Within r2SCAN meta-GGA, In2CrZr2S6 in #12 is found to have a maximum local spin magnetic moment μ_spin within a sphere of 3.27 μB. Within r2SCAN meta-GGA, Mn2P2S7 in C2 is found to have a shear modulus of elasticity of 12.8 GPa, a modulus of elasticity in tension of 33.1 GPa, a Poisson ratio of 0.29, a calculated density of 2.63 g/cm^3, a B of 25.2 GPa and an elastic anisotropy (universal index) of 1.9.